Calculated properties

BeLa2NSi (P21/m) by DFT-r2SCAN => EFG tensor eigenvalue V_zz for N -1.99 ×10²¹ V/m², electric field gradient asymmetry η at the nitrogen nucleus 0.57, N quadrupolar coupling constant C_Q (absolute value) 0.982 MHz, highest zero-field quadrupole resonance frequency of the N nuclei 0.876 MHz
CaRh3GaSn intermetallic (P-6m2) by DFT-r2SCAN => worst-axis ρ_0λ 32.1 ×10⁻¹⁶ Ω m²
SrCo2As2 (strontium cobalt arsenide) (I4/mmm), (001) slab, a half-occupied layer of Sr termination above As by DFT-r2SCAN => surface energy per unit area 0.80 J m⁻²
U2Ni21B6 (uranium nickel boride) (Fm-3m) by DFT-r2SCAN => lightness (L*) 80, a* 0.00, b* 2, C* 2